Simulation summary

formula	symmetry	functional	result	lab value
Cs$_{2}$K$_{3}$H$_{5}$	C2/m	r2SCAN+rVV10	E above hull 19 meV/atom; crystal binding energy relative to isolated atoms 1.89 eV atom⁻¹; density ρ 2.48 g cm⁻³	-
LiAcSnSe$_{3}$	P2$_{1}$/m	r2SCAN+rVV10	E above hull 74 meV/atom; crystal binding energy relative to isolated atoms 4.27 eV atom⁻¹; density ρ 5.83 g cm⁻³; DFT+SOC formation energy -1.427 eV atom⁻¹	-
C14H20CoSi2	P21	r2SCAN+rVV10	E above hull 170 meV/atom; crystal binding energy relative to isolated atoms 4.62 eV atom⁻¹; density ρ 1.45 g cm⁻³	-
RbLi2CeI6	R3	r2SCAN+U	E above hull 50 meV/atom; density ρ 4.13 g cm⁻³	-
RbAgAuCl$_{6}$	P1	r2SCAN+rVV10	E above hull 80 meV/atom; crystal binding energy relative to isolated atoms 2.64 eV atom⁻¹; density ρ 3.98 g cm⁻³; DFT+SOC formation energy -0.907 eV atom⁻¹	-
Cs2K2HgBi2	R-3m	r2SCAN+rVV10	E above hull 25 meV/atom; crystal binding energy relative to isolated atoms 1.80 eV atom⁻¹; density ρ 4.47 g cm⁻³; DFT+SOC formation energy -0.495 eV atom⁻¹	-
Li$_{6}$FeBr$_{6}$Cl$_{2}$	I4/mmm	r2SCAN+U	E above hull 15 meV/atom; density ρ 3.44 g cm⁻³	-
BiIrS	P2$_{1}$3	DFT-r2SCAN	E above hull 0.0 meV/atom; crystal binding energy relative to isolated atoms 4.46 eV atom⁻¹; density ρ 12.16 g cm⁻³; DFT+SOC formation energy -0.298 eV atom⁻¹	density 12.41 g/cm³ (pyrite type, 298 K, ordered, X-ray density)
C3H4N4	P-1	r2SCAN+rVV10	E above hull 246 meV/atom; crystal binding energy relative to isolated atoms 4.66 eV atom⁻¹; density ρ 1.60 g cm⁻³	-
Na$_{4}$SnGe$_{2}$S$_{6}$	C2	DFT-r2SCAN	E above hull 8 meV/atom; crystal binding energy relative to isolated atoms 3.49 eV atom⁻¹; density ρ 3.01 g cm⁻³; DFT+SOC formation energy -0.947 eV atom⁻¹	Na4SnGe2S6 (monoclinic): density 3.054 g/cm³ (calculated from X-ray cell)
La2TaO4Cl3	Pmmn	DFT-r2SCAN	E above hull 7 meV/atom; crystal binding energy relative to isolated atoms 6.34 eV atom⁻¹; density ρ 5.59 g cm⁻³; DFT+SOC formation energy -3.235 eV atom⁻¹	-
Ce2US5	Pnma	DFT-r2SCAN	E above hull 0.0 meV/atom; crystal binding energy relative to isolated atoms 5.76 eV atom⁻¹; density ρ 6.10 g cm⁻³; DFT+SOC formation energy -2.248 eV atom⁻¹	-
antimony pentachloride	P2$_{1}$/c	r2SCAN+rVV10	E above hull 0.0 meV/atom; crystal binding energy relative to isolated atoms 2.47 eV atom⁻¹; density ρ 3.07 g cm⁻³; DFT+SOC formation energy -0.902 eV atom⁻¹	-
C10H17AuCuN6O	P-1	r2SCAN+rVV10	E above hull 291 meV/atom; crystal binding energy relative to isolated atoms 4.36 eV atom⁻¹; density ρ 2.26 g cm⁻³; DFT+SOC formation energy -0.017 eV atom⁻¹	-
ZnMn$_{3}$O$_{10}$	P1	r2SCAN+U+rVV10	E above hull 77 meV/atom; density ρ 3.64 g cm⁻³	-
Ca$_{2}$SeI$_{2}$	R-3m	r2SCAN+rVV10	E above hull 14 meV/atom; crystal binding energy relative to isolated atoms 4.04 eV atom⁻¹; density ρ 4.06 g cm⁻³; DFT+SOC formation energy -2.018 eV atom⁻¹	-
C$_{13}$H$_{9}$FO$_{3}$	P-1	r2SCAN+rVV10	E above hull 236 meV/atom; crystal binding energy relative to isolated atoms 5.32 eV atom⁻¹; density ρ 1.53 g cm⁻³	-
RbLiN$_{2}$H$_{4}$S$_{2}$O$_{6}$	P-1	DFT-r2SCAN	E above hull 74 meV/atom; crystal binding energy relative to isolated atoms 4.00 eV atom⁻¹; density ρ 2.46 g cm⁻³	-
TlScF$_{4}$	C2/c	DFT-r2SCAN	E above hull 0.0 meV/atom; crystal binding energy relative to isolated atoms 5.11 eV atom⁻¹; density ρ 5.50 g cm⁻³; DFT+SOC formation energy -3.473 eV atom⁻¹	-
PbTh(AsO$_{4}$)$_{2}$	C2/m	DFT-r2SCAN	E above hull 35 meV/atom; crystal binding energy relative to isolated atoms 5.17 eV atom⁻¹; density ρ 6.04 g cm⁻³; DFT+SOC formation energy -2.034 eV atom⁻¹	-
K3AuO	Pm-3m	r2SCAN+rVV10	E above hull 31 meV/atom; crystal binding energy relative to isolated atoms 2.69 eV atom⁻¹; density ρ 3.95 g cm⁻³; DFT+SOC formation energy -0.779 eV atom⁻¹	-
HgIrF$_{6}$	R-3	DFT-r2SCAN	E above hull 0.0 meV/atom; crystal binding energy relative to isolated atoms 3.25 eV atom⁻¹; density ρ 7.36 g cm⁻³; DFT+SOC formation energy -1.666 eV atom⁻¹	-
FrCe$_{2}$Br$_{8}$	P-1	r2SCAN+U	E above hull 45 meV/atom; density ρ 4.41 g cm⁻³	-
C$_{14}$H$_{17}$ClN$_{2}$	P-1	r2SCAN+rVV10	E above hull 177 meV/atom; crystal binding energy relative to isolated atoms 4.75 eV atom⁻¹; density ρ 1.36 g cm⁻³	-